{"formula": "ferroelectric sodium nitrite", "experiment": "optical gap 3.14 eV (single crystal, 298 K, approximate, optical absorption edge)", "xc": "hybrid DFT (HSE06)", "theoretical VBM–CBM gap [eV]": 4.5}